First-principles data

MACE-MPA-0 (machine-learned potential) run on Y2AlCoIr2 (space group C2/m) finished: cell volume (12 atoms) = 211.1 Å³, volume per atom = 17.60 Å³
rev-vdW-DF2 run on Cd2HgS3 (space group Cmc2_1) finished: unit cell volume (Z = 4) = 630.1 Å³
PBEsol run on In4AsP2Sb (space group I-42m) finished: unit cell volume = 451.9 Å³, number of formula units Z = 2, volume per atom = 28.25 Å³
HSE06 run on LiMg3Be7BN8 (space group P3m1) finished: unit cell volume = 146.2 Å³, number of formula units Z = 1, volume per atom = 7.310 Å³
PBEsol run on HfCo2Ga (space group Fm-3m) finished: unit-cell volume = 209.5 Å³, number of formula units Z = 4, volume per atom = 13.09 Å³
PET-OMAD-S+D3(BJ) (machine-learned potential) run on Zn2PBr (space group R3m) finished: volume of the unit cell (hexagonal axes) = 263.6 Å³, number of atoms in the cell = 12
PBE run on La4Ag8Mg3In (space group Pm-3m) finished: volume of the unit cell = 384.3 Å³, number of atoms in the cell = 16
r²SCAN run on AcRuCoO6 (space group P-31m) finished: cell volume V (Z = 2) = 236.8 Å³
r²SCAN run on RbLuS2 (space group P6_3/mmc) finished: unit-cell volume (Z = 2) = 209.2 Å³
r²SCAN run on PbW2O7 (space group Fmm2) finished: volume of the conventional unit cell = 518.4 Å³, number of atoms in the cell = 40, volume per atom = 12.96 Å³
r²SCAN run on Ir5Sn7 (space group I4mm) finished: cell volume = 478.6 Å³, number of formula units Z = 2
r²SCAN run on MgHf2Au3 (space group P4/mmm) finished: conventional cell volume (Z = 1) = 112.0 Å³